We ran HSE06 on Ca3N2 (P-3m1, No. 164) and found that its unit cell volume (Z = 1) is 86.18 Å³ and its volume per atom is 17.24 Å³.

We ran HSE06+D3(BJ) on C18H12F4 (P-1) and found that its unit cell volume is 347.0 Å³, its number of formula units Z is 1 and its volume per atom is 10.21 Å³.

We ran PBE on Hf3TiN4 (C2/m) and found that its unit cell volume (16 atoms) is 180.8 Å³ and its volume per atom is 11.30 Å³.

When SrCuGaN (P4/nmm) is calculated with r2SCAN, the unit cell volume (8 atoms) is 137.2 Å³.

When MgZrRuCu (P4mm, No. 99) is calculated with r2SCAN, the unit cell volume is 66.06 Å³ and the number of atoms in the cell is 4.

When Ti4Ni2O (Fd-3m, No. 227) is calculated with RPBE, the unit cell volume (Z = 16) is 1492 Å³.

When In2SnO4 (P2_1/c, No. 14) is calculated with r2SCAN+rVV10, the unit cell volume is 405.2 Å³ and the number of atoms in the cell is 28.

We ran GAM on Ba3SnS4 (Pmm2, No. 25) and found that its unit cell volume (Z = 1) is 262.7 Å³ and its volume per atom is 32.84 Å³.

We ran PBEsol on Al2GaN3 (P3m1, No. 156) and found that its unit cell volume (Z = 2) is 129.2 Å³ and its volume per atom is 10.76 Å³.

We ran rVV10 on CTe2 (P4_2/mnm, No. 136) and found that its unit cell volume (Z = 2) is 208.4 Å³.

We ran HSE06 on PbNb2O6 (Pbcn) and found that its unit cell volume is 493.9 Å³ and its number of formula units Z is 4.

When In2AuAg (Fm-3m, No. 225) is calculated with PET-OMAD-S (machine-learned potential), the unit cell volume is 320.0 Å³ and the number of formula units Z is 4.

We ran PBE+U on Ge2ZrTiO6 (Fm-3m, No. 225) and found that its unit cell volume is 520.4 Å³, its number of formula units Z is 4 and its volume per atom is 13.01 Å³.

We ran r2SCAN+U on FeTaO4 (P2/c, No. 13) and found that its unit cell volume (Z = 2) is 131.3 Å³.

When Hf3SnC2 MAX phase is calculated with PET-MAD-S 1.6 (machine-learned potential), the unit cell volume is 188.1 Å³ and the number of formula units Z is 2.

We ran r2SCAN on MgAl4SiP6 (C222, No. 21) and found that its unit cell volume (Z = 2) is 494.2 Å³ and its volume per atom is 20.59 Å³.